Nb2Co4InGa [R-3m] by r²SCAN => cell volume (hexagonal axes) 329.8 Å³, number of formula units Z 3
trigonal KCsGe₂Sb₂ [P3m1, no. 156] by LAK => volume of the unit cell (6 atoms) 216.8 Å³, volume per atom 36.13 Å³
tetragonal CdIn₂F₄ [I4/mmm, no. 139] by CHGNet 0.3.0 (machine-learned potential) => cell volume 270.0 Å³, number of atoms in the cell 14, volume per atom 19.28 Å³
orthorhombic InBaO₂F [Pmma, no. 51] by r²SCAN => unit-cell volume (10 atoms) 153.5 Å³, volume per atom 15.35 Å³